Simulation summary

- Eu2Au4AgSn3 in P-4m2: PBEsol+U (remark: another spin order may be lower) magnetic moment 14.14 μB per formula unit
- Pt6MnLi5 in Immm, no. 71: DFT-r2SCAN (remark: not the ground state) magnetic moment 4.60 μB per formula unit
- Ti5Pt4Ga in P4/mmm: DFT-r2SCAN magnetic moment 0.00 μB per formula unit
- Mn11KO17 in R3m, no. 160: DFT-r2SCAN (remark: another spin order may be lower) magnetic moment 43.99 μB per formula unit
- InTa3N6 in P21/m: DFT-r2SCAN magnetic moment 0.00 μB per formula unit
- Sn3Co2Mn in Cmmm, no. 65: DFT-r2SCAN magnetic moment 0.00 μB per formula unit
- lanthanum lutetium oxide in P2_1/m, no. 11: DFT-HSE06 magnetic moment 0.00 μB per formula unit
- CuPdCo in P-3m1, no. 164: DFT-PBEsol (remark: another spin order may be lower) magnetic moment 1.88 μB per formula unit
- Pu2Ba5O12 in P-1, no. 2: r2SCAN+U magnetic moment 0.00 μB per formula unit
- Cu12Nb4Te15Se in R3m: HSEsol magnetic moment 0.00 μB per formula unit
- Sn4PdFe in I422, no. 97: DFT-PBE (remark: another spin order may be lower) magnetic moment 1.14 μB per formula unit
- RuTlCsCl6 in F-43m, no. 216: DFT-r2SCAN (remark: another spin order may be lower) magnetic moment 2.00 μB per formula unit
- Bi2Pt3S2 in I2_13, no. 199: DFT-r2SCAN magnetic moment 0.00 μB per formula unit
- InHf2NbO8 in P2: r2SCANh magnetic moment 0.00 μB per formula unit
- ScTl2Li2CsF8 in P-3m1, no. 164: DFT-r2SCAN magnetic moment 0.00 μB per formula unit
- Ru3Fe6HfY2B6 in R-3m, no. 166: DFT-r2SCAN magnetic moment 11.40 μB per formula unit
- VPd3 in Fmmm: DFT-r2SCAN magnetic moment 0.00 μB per formula unit
- PbFe in P6/mmm, no. 191: r2SCAN+SOC (remark: another spin order may be lower) magnetic moment 2.70 μB per formula unit
- InGd2Ge2 in P4/mbm, no. 127: DFT-PBE magnetic moment 0.00 μB per formula unit
- Mg4Te3S in I-42m, no. 121: HSE06+D3 magnetic moment 0.00 μB per formula unit
- Au6Pd3Mn2 in C2/m, no. 12: DFT-PBEsol (remark: other calculations of this phase find no net moment) magnetic moment 8.49 μB per formula unit
- Fe2BaO3 in I4_1/amd, no. 141: DFT-r2SCAN magnetic moment 0.00 μB per formula unit
- V14N15 in P-6m2, no. 187: DFT-PBEsol magnetic moment 0.00 μB per formula unit
- Ga2Co3Fe in Cmmm, no. 65: WC (remark: another spin order may be lower) magnetic moment 5.19 μB per formula unit